Computed values

r²SCAN+rVV10 with HSE06 band edges run on SbOF3 in No. 2, fluorine self-interstitial, μ_i fixed by the host's decomposition phases finished: formation energy at the VBM for charge state 0 = 2.50 eV, formation energy at the VBM for charge state -1 = 4.52 eV
r²SCAN with HSE06 band edges run on c-zirconium(IV) nitride, tantalum atom occupying a zirconium lattice site, μ_i fixed by the host's decomposition phases finished: formation energy at the VBM for charge state +1 = -0.45 eV, formation energy at the VBM for charge state 0 = 1.11 eV
r²SCAN+rVV10 with HSE06 band edges run on W3Te2Se4 in No. 187, tungsten vacancy, 1a site at x = 0, y = 0, z = 0, growth conditions giving the lowest defect formation energy finished: formation energy at the VBM for charge state +2 = 1.54 eV, formation energy at the VBM for charge state +1 = 1.64 eV, formation energy at the VBM for charge state 0 = 2.05 eV, formation energy at the VBM for charge state -1 = 2.80 eV, formation energy at the VBM for charge state -2 = 3.94 eV
r²SCAN with HSE06 band edges run on tetragonal yttrium oxyfluoride in No. 129, oxygen vacancy, at the chemical potential limit most favorable to the defect (remark: further charges may be stable) finished: formation energy at the VBM for charge state +2 = -8.10 eV, formation energy at the VBM for charge state +1 = -3.99 eV, formation energy at the VBM for charge state 0 = 0.62 eV, formation energy at the VBM for charge state -1 = 6.56 eV, formation energy at the VBM for charge state -2 = 12.70 eV
r²SCAN+rVV10 with HSE06 band edges run on MgZnSe2 in No. 160, iron atom occupying a magnesium lattice site, at the chemical potential limit most favorable to the defect finished: formation energy at the VBM for charge state +1 = -0.80 eV, formation energy at the VBM for charge state 0 = 0.33 eV, formation energy at the VBM for charge state -1 = 3.20 eV
r²SCAN with HSE06 band edges run on KAgO in I4/mmm, interstitial O, in the growth that favours it most finished: formation energy at the VBM for charge state 0 = 1.98 eV, formation energy at the VBM for charge state -1 = 3.15 eV, formation energy at the VBM for charge state -2 = 6.14 eV
r²SCAN with HSE06 band edges run on titanium pyroarsenate in No. 15, titanium self-interstitial, at the chemical potential limit most favorable to the defect (remark: further charges may be stable) finished: formation energy at the VBM for charge state +4 = -7.84 eV, formation energy at the VBM for charge state +3 = -5.48 eV
r²SCAN+rVV10 with HSE06 band edges run on Cu3Ga3Te4Se2 in C2, Mg on Cu's site, site 4c at 0.04 0 0.29, in the growth that favours it most finished: formation energy at the VBM for charge state +1 = 0.13 eV, formation energy at the VBM for charge state 0 = 1.44 eV, formation energy at the VBM for charge state -1 = 2.99 eV
r²SCAN with HSE06 band edges run on ZnSiAsP in No. 9, zinc vacancy, at the chemical potential limit most favorable to the defect (remark: further charges may be stable) finished: formation energy at the VBM for charge state +2 = 2.50 eV, formation energy at the VBM for charge state +1 = 3.01 eV, formation energy at the VBM for charge state 0 = 2.82 eV, formation energy at the VBM for charge state -1 = 2.85 eV, formation energy at the VBM for charge state -2 = 3.31 eV
r²SCAN with HSE06 band edges run on NaCdAs in Pnma, Cd vacancy, in the growth that favours it most finished: formation energy at the VBM for charge state +2 = 2.30 eV, formation energy at the VBM for charge state 0 = 1.50 eV, formation energy at the VBM for charge state -1 = 1.52 eV, formation energy at the VBM for charge state -2 = 1.60 eV
r²SCAN+rVV10 with HSE06 band edges run on NaP15 in P-1, Si on P's site, site 2i at 0.34 0.69 0.93, in the growth that favours it most (remark: further charges may be stable) finished: formation energy at the VBM for charge state 0 = 1.37 eV, formation energy at the VBM for charge state -1 = 2.30 eV
r²SCAN with HSE06 band edges run on orthorhombic calcium silicon nitride, lithium atom occupying a calcium lattice site, Wyckoff position 8c at (0.24, 0.51, 0.57), growth conditions giving the defect its lowest formation energy (remark: further charges may be stable) finished: formation energy at the VBM for charge state 0 = 1.60 eV, formation energy at the VBM for charge state -1 = 2.15 eV
r²SCAN with HSE06 band edges run on Mg4CdS5 in No. 119, cadmium vacancy, at the chemical potential limit most favorable to the defect finished: formation energy at the VBM for charge state +4 = 1.05 eV, formation energy at the VBM for charge state +3 = 1.06 eV, formation energy at the VBM for charge state +2 = 1.12 eV, formation energy at the VBM for charge state +1 = 2.38 eV, formation energy at the VBM for charge state 0 = 3.11 eV, formation energy at the VBM for charge state -1 = 3.93 eV
r²SCAN with HSE06 band edges run on scandium carbodiimide in No. 167, manganese atom occupying a scandium lattice site, μ_i fixed by the host's decomposition phases finished: formation energy at the VBM for charge state +1 = -0.41 eV, formation energy at the VBM for charge state -1 = 3.20 eV
r²SCAN with HSE06 band edges run on M-type yttrium tantalate, tantalum vacancy, at the chemical potential limit most favorable to the defect (remark: further charges may be stable) finished: formation energy at the VBM for charge state -3 = 12.88 eV, formation energy at the VBM for charge state -5 = 17.85 eV
r²SCAN with HSE06 band edges run on NaBa4Sb3O12 in No. 229, sodium vacancy, at the chemical potential limit most favorable to the defect (remark: further charges may be stable) finished: formation energy at the VBM for charge state +1 = 2.40 eV, formation energy at the VBM for charge state 0 = 2.08 eV, formation energy at the VBM for charge state -1 = 2.76 eV